First-principles data

With PBEsol, we obtain for Cs2AgF5 (P4/mmm, no. 123) (remark: doubtful: it relaxed to a cell whose proportions differ from the given one's by over 8%) a theoretical electronic band gap of 0.0 eV.